orthorhombic Sr₂MoO₄ (Pbca) by r²SCAN+U shifted to the HSE06 gap -> refractive index extrapolated to infinite wavelength 2.16, high-frequency relative permittivity 4.68, RI at 589 nm 2.27, birefringence Δn at long wavelengths 0.016, double refraction for 589 nm light 0.086, photon energy at which the direct absorption coefficient reaches 1 μm⁻¹ 1.92 eV
monoclinic SrCa₅Se₆ (C2/m) by r²SCAN+rVV10 shifted to the HSE06 gap -> refractive index extrapolated to infinite wavelength 2.23, high-frequency relative permittivity 4.98, RI at 589 nm 2.34, birefringence Δn at long wavelengths 0.000, double refraction for 589 nm light 0.000, Abbe value 16
trigonal RbTlPuCl₆ (P3̄1c) by r²SCAN+rVV10 shifted to the HSE06 gap -> refractive index extrapolated to infinite wavelength 1.81, high-frequency relative permittivity 3.26, RI at 589 nm 1.90, birefringence Δn at long wavelengths 0.069, double refraction for 589 nm light 0.100, photon energy at which the direct absorption coefficient reaches 1 μm⁻¹ 2.31 eV
monoclinic ZnFe₂(PO₄)₂ (C2/c) by r²SCAN+U shifted to the HSE06 gap -> refractive index extrapolated to infinite wavelength 1.76, high-frequency relative permittivity 3.11, RI at 589 nm 1.79, birefringence Δn at long wavelengths 0.005, double refraction for 589 nm light 0.007, Abbe value 46
Li5NAt2 (Immm) by r²SCAN shifted to the HSE06 gap + SOC -> refractive index extrapolated to infinite wavelength 2.11, high-frequency relative permittivity 4.44, RI at 589 nm 2.24, birefringence Δn at long wavelengths 0.027, double refraction for 589 nm light 0.033, photon energy at which the direct absorption coefficient reaches 1 μm⁻¹ 2.71 eV
cubic Rb₂PaUS₆ (Fm3̄m) by r²SCAN+rVV10 shifted to the HSE06 gap -> refractive index extrapolated to infinite wavelength 2.71, high-frequency relative permittivity 7.33, RI at 589 nm 3.21, photon energy at which the direct absorption coefficient reaches 1 μm⁻¹ 1.68 eV, calculated optical absorption onset relative to Eg 0.03 eV, photon energy at which the direct absorption coefficient reaches 10 μm⁻¹ 1.79 eV
CaSn(PO4)2 (C2/m) by r²SCAN shifted to the HSE06 gap -> refractive index extrapolated to infinite wavelength 1.66, high-frequency relative permittivity 2.76, RI at 589 nm 1.67, birefringence Δn at long wavelengths 0.048, double refraction for 589 nm light 0.050, Abbe value 66
hexagonal MnP₂O₇ (P6₃/m) by r²SCAN+U shifted to the HSE06 gap -> refractive index extrapolated to infinite wavelength 1.86, high-frequency relative permittivity 3.48, RI at 589 nm 1.93, birefringence Δn at long wavelengths 0.064, double refraction for 589 nm light 0.077, Abbe value 16
rhombohedral LuB₆O₉(OH)₃ (R3c) by r²SCAN shifted to the HSE06 gap -> refractive index extrapolated to infinite wavelength 1.60, high-frequency relative permittivity 2.55, RI at 589 nm 1.61, birefringence Δn at long wavelengths 0.028, double refraction for 589 nm light 0.029, Abbe value 87
monoclinic lithium metavanadate by r²SCAN shifted to the HSE06 gap -> refractive index extrapolated to infinite wavelength 2.01, high-frequency relative permittivity 4.05, RI at 589 nm 2.07, birefringence Δn at long wavelengths 0.154, double refraction for 589 nm light 0.159, Abbe value 23
WO(P2O7) (C2/m) by r²SCAN+rVV10 shifted to the HSE06 gap -> refractive index extrapolated to infinite wavelength 1.87, high-frequency relative permittivity 3.48, RI at 589 nm 1.91, birefringence Δn at long wavelengths 0.105, double refraction for 589 nm light 0.107, Abbe value 27
cubic Ga₈SbAs₇ (F4̄3m) by r²SCAN shifted to the HSE06 gap -> refractive index extrapolated to infinite wavelength 3.37, high-frequency relative permittivity 11.3, RI at 589 nm 3.87, photon energy at which the direct absorption coefficient reaches 1 μm⁻¹ 0.98 eV, calculated optical absorption onset relative to Eg 0.06 eV, photon energy at which the direct absorption coefficient reaches 10 μm⁻¹ 2.43 eV
cubic K₂PrZr(PO₄)₃ (P2₁3) by r²SCAN shifted to the HSE06 gap (remark: 4f levels left out) -> refractive index extrapolated to infinite wavelength 1.63, high-frequency relative permittivity 2.66, RI at 589 nm 1.65, Abbe value 55, photon energy at which the direct absorption coefficient reaches 1 μm⁻¹ 6.47 eV, calculated optical absorption onset relative to Eg 0.03 eV
triclinic KLiBi₂F₈ (P1̄) by r²SCAN shifted to the HSE06 gap -> refractive index extrapolated to infinite wavelength 1.64, high-frequency relative permittivity 2.69, RI at 589 nm 1.66, birefringence Δn at long wavelengths 0.031, double refraction for 589 nm light 0.033, Abbe value 43
orthorhombic Ra₄TeSe₃ (Pmmm) by r²SCAN+rVV10 shifted to the HSE06 gap -> refractive index extrapolated to infinite wavelength 2.20, high-frequency relative permittivity 4.85, RI at 589 nm 2.34, birefringence Δn at long wavelengths 0.001, double refraction for 589 nm light 0.003, Abbe value 9.8
Li3Ca2TaO6 (C2/m) by r²SCAN shifted to the HSE06 gap -> refractive index extrapolated to infinite wavelength 1.85, high-frequency relative permittivity 3.41, RI at 589 nm 1.88, birefringence Δn at long wavelengths 0.061, double refraction for 589 nm light 0.064, Abbe value 42
hexagonal lead(II) sulfide (P6₃/mmc) by r²SCAN+rVV10 shifted to the HSE06 gap -> refractive index extrapolated to infinite wavelength 2.98, high-frequency relative permittivity 8.87, RI at 589 nm 3.68, birefringence Δn at long wavelengths 0.485, double refraction for 589 nm light 1.200, photon energy at which the direct absorption coefficient reaches 1 μm⁻¹ 1.94 eV; vs lab value: PbS (Fm-3m): refractive index 4 (at 1000 nm); PbS (phase not stated): electronic permittivity 17.2 (optical frequency)
K2AgNbS4 (Fddd) by r²SCAN+rVV10 shifted to the HSE06 gap -> refractive index extrapolated to infinite wavelength 2.21, high-frequency relative permittivity 4.87, RI at 589 nm 2.35, birefringence Δn at long wavelengths 0.124, double refraction for 589 nm light 0.146, Abbe value 10
orthorhombic CaCu₂O₃ (Cmmm) by r²SCAN shifted to the HSE06 gap -> refractive index extrapolated to infinite wavelength 2.39, high-frequency relative permittivity 5.72, RI at 589 nm 2.60, birefringence Δn at long wavelengths 0.984, double refraction for 589 nm light 1.314, photon energy at which the direct absorption coefficient reaches 1 μm⁻¹ 3.57 eV
triclinic C₁₃H₉N₃O₆S₄ (P1̄) by r²SCAN+rVV10 shifted to the HSE06 gap -> refractive index extrapolated to infinite wavelength 2.27, high-frequency relative permittivity 5.16, RI at 589 nm 1.98, birefringence Δn at long wavelengths 0.179, double refraction for 589 nm light 0.997, photon energy at which the direct absorption coefficient reaches 1 μm⁻¹ 0.90 eV
CsTlInCl3 (C2/m) by r²SCAN+rVV10 shifted to the HSE06 gap -> refractive index extrapolated to infinite wavelength 2.07, high-frequency relative permittivity 4.29, RI at 589 nm 2.24, birefringence Δn at long wavelengths 0.084, double refraction for 589 nm light 0.151, photon energy at which the direct absorption coefficient reaches 1 μm⁻¹ 2.38 eV
triclinic Cu₂Fe₃Nb(PO₄)₆ (P1) by r²SCAN+U shifted to the HSE06 gap -> refractive index extrapolated to infinite wavelength 1.80, high-frequency relative permittivity 3.25, RI at 589 nm 1.85, birefringence Δn at long wavelengths 0.099, double refraction for 589 nm light 0.127, Abbe value 19
HgIn2ZrBr6 (R3) by r²SCAN+rVV10 shifted to the HSE06 gap -> refractive index extrapolated to infinite wavelength 2.19, high-frequency relative permittivity 4.81, RI at 589 nm 2.41, birefringence Δn at long wavelengths 0.102, double refraction for 589 nm light 0.111, photon energy at which the direct absorption coefficient reaches 1 μm⁻¹ 2.56 eV
monoclinic NaCuHfS₃ (P2₁/m) by r²SCAN shifted to the HSE06 gap -> refractive index extrapolated to infinite wavelength 2.54, high-frequency relative permittivity 6.45, RI at 589 nm 2.78, birefringence Δn at long wavelengths 0.294, double refraction for 589 nm light 0.425, photon energy at which the direct absorption coefficient reaches 1 μm⁻¹ 2.25 eV
Ca2SiO3Cl2 (I4/m) by r²SCAN shifted to the HSE06 gap -> refractive index extrapolated to infinite wavelength 1.72, high-frequency relative permittivity 2.95, RI at 589 nm 1.74, birefringence Δn at long wavelengths 0.015, double refraction for 589 nm light 0.016, Abbe value 52
triclinic C₁₂H₁₂I₃N₂Sb (P1̄) by r²SCAN+rVV10 shifted to the HSE06 gap -> refractive index extrapolated to infinite wavelength 2.04, high-frequency relative permittivity 4.15, RI at 589 nm 2.17, birefringence Δn at long wavelengths 0.222, double refraction for 589 nm light 0.307, Abbe value 9.1
triclinic Cs₂Al₂O(AsO₄)₂ (P1̄) by r²SCAN shifted to the HSE06 gap -> refractive index extrapolated to infinite wavelength 1.60, high-frequency relative permittivity 2.56, RI at 589 nm 1.61, birefringence Δn at long wavelengths 0.029, double refraction for 589 nm light 0.031, Abbe value 60
orthorhombic Ca₂BiNbO₆ (Cmc2₁) by r²SCAN shifted to the HSE06 gap + SOC -> refractive index extrapolated to infinite wavelength 2.01, high-frequency relative permittivity 4.03, RI at 589 nm 2.06, birefringence Δn at long wavelengths 0.112, double refraction for 589 nm light 0.127, Abbe value 27
RbKZnH4 (Cmcm) by r²SCAN shifted to the HSE06 gap -> refractive index extrapolated to infinite wavelength 1.67, high-frequency relative permittivity 2.80, RI at 589 nm 1.71, birefringence Δn at long wavelengths 0.012, double refraction for 589 nm light 0.013, Abbe value 24
monoclinic C₁₂H₃₂CaO₁₉ (C2) by r²SCAN+rVV10 shifted to the HSE06 gap -> refractive index extrapolated to infinite wavelength 1.56, high-frequency relative permittivity 2.44, RI at 589 nm 1.57, birefringence Δn at long wavelengths 0.049, double refraction for 589 nm light 0.051, Abbe value 73
orthorhombic Ba₂HgAsP (Cmc2₁) by r²SCAN+rVV10 shifted to the HSE06 gap -> refractive index extrapolated to infinite wavelength 3.29, high-frequency relative permittivity 10.8, RI at 589 nm 3.95, birefringence Δn at long wavelengths 0.101, double refraction for 589 nm light 0.524, photon energy at which the direct absorption coefficient reaches 1 μm⁻¹ 0.96 eV
monoclinic C₁₂H₁₂N₄S₂ (P2₁/c) by r²SCAN+rVV10 shifted to the HSE06 gap -> refractive index extrapolated to infinite wavelength 1.84, high-frequency relative permittivity 3.37, RI at 589 nm 1.89, birefringence Δn at long wavelengths 0.403, double refraction for 589 nm light 0.451, Abbe value 21